{"formula": "Sr3GeO5", "sg": "P4/ncc", "case": "N on O's site, site 16g at 0.16 0.58 0.4", "xc": "r2SCAN with HSE06 band edges", "number of singly occupied orbitals in the +1 charge state": 2, "number of singly occupied orbitals in the 0 charge state": 1, "number of singly occupied orbitals in the -1 charge state": 0.00}
{"formula": "Au2F8Zn", "sg": "P21/c, no. 14", "case": "vacancy on the fluorine sublattice (V(F)), 4e site (0.07, 0.1, 0.19)", "xc": "r2SCAN with HSE06 band edges", "remark": "further charges may be stable", "number of singly occupied orbitals in the +1 charge state": 0.00, "number of singly occupied orbitals in the 0 charge state": 1, "number of singly occupied orbitals in the -1 charge state": 0.00}
{"formula": "KO5PSn", "sg": "Pna21, no. 33", "case": "interstitial tin (Sn(i))", "xc": "r2SCAN with HSE06 band edges", "remark": "further charges may be stable", "number of singly occupied orbitals in the +3 charge state": 1, "number of singly occupied orbitals in the +2 charge state": 0.00, "number of singly occupied orbitals in the 0 charge state": 0.00}
{"formula": "AgGaO4Zn2", "sg": "I-42m, no. 121", "case": "silver-on-zinc antisite (Ag(Zn))", "xc": "r2SCAN with HSE06 band edges", "number of singly occupied orbitals in the 0 charge state": 1, "number of singly occupied orbitals in the -1 charge state": 0.00}
{"formula": "B2MoO9Pr2", "sg": "P-1, no. 2", "case": "substitutional silicon on the boron site (Si(B)), on the 2i (0.24, 0.75, 0.84) site", "xc": "r2SCAN with HSE06 band edges", "number of singly occupied orbitals in the +1 charge state": 0.00, "number of singly occupied orbitals in the 0 charge state": 1}
{"formula": "Ca6O8Sn", "sg": "Fm-3m, no. 225", "case": "vacancy on the oxygen sublattice (V(O)), 24e site (0.22, 0, 0)", "xc": "r2SCAN with HSE06 band edges", "remark": "further charges may be stable", "number of singly occupied orbitals in the +2 charge state": 0.00, "number of singly occupied orbitals in the +1 charge state": 1, "number of singly occupied orbitals in the 0 charge state": 0.00}
{"formula": "zirconium pyrophosphate", "sg": "Pnnm, no. 58", "case": "substitutional carbon on the oxygen site (C(O)), Wyck. 2c, x/a = 0, y/b = 0.5, z/c = 0", "xc": "r2SCAN with HSE06 band edges", "remark": "further charges may be stable; The perfect crystal gains by a distortion that a defect or a carrier set off in another calculation, so it is probably unstable at 0 K, and these numbers are for the undistorted form", "number of singly occupied orbitals in the +2 charge state": 0.00, "number of singly occupied orbitals in the 0 charge state": 2, "number of singly occupied orbitals in the -1 charge state": 1, "number of singly occupied orbitals in the -2 charge state": 0.00}
{"formula": "Na3Sn2ClF6", "sg": "R-3c", "case": "interstitial H", "xc": "r2SCAN with HSE06 band edges", "number of singly occupied orbitals in the +1 charge state": 0.00, "number of singly occupied orbitals in the 0 charge state": 1, "number of singly occupied orbitals in the -1 charge state": 0.00}
{"formula": "cobalt phosphoselenide", "sg": "Pbca, no. 61", "case": "substitutional fluorine on the selenium site (F(Se))", "xc": "r2SCAN with HSE06 band edges", "remark": "further charges may be stable", "number of singly occupied orbitals in the +1 charge state": 0.00, "number of singly occupied orbitals in the 0 charge state": 1}
{"formula": "BeMgP4Sn2", "sg": "I-4, no. 82", "case": "magnesium-on-tin antisite (Mg(Sn)), 2d site at (0, 0.5, 0.75)", "xc": "r2SCAN with HSE06 band edges", "remark": "further charges may be stable", "number of singly occupied orbitals in the -1 charge state": 1, "number of singly occupied orbitals in the -2 charge state": 0.00}
{"formula": "Ga4O15Sr6Y2", "sg": "C2, no. 5", "case": "yttrium-on-gallium antisite (Y(Ga)), Wyck. 4c, x/a = 0.01, y/b = 0.51, z/c = 0.23", "xc": "r2SCAN with HSE06 band edges", "number of singly occupied orbitals in the +2 charge state": 0.00, "number of singly occupied orbitals in the +1 charge state": 1, "number of singly occupied orbitals in the 0 charge state": 0.00, "number of singly occupied orbitals in the -2 charge state": 0.00}
{"formula": "AsO5Sb", "sg": "P212121, no. 19", "case": "antimony-on-arsenic antisite (Sb(As))", "xc": "r2SCAN with HSE06 band edges", "number of singly occupied orbitals in the +1 charge state": 1, "number of singly occupied orbitals in the 0 charge state": 0.00}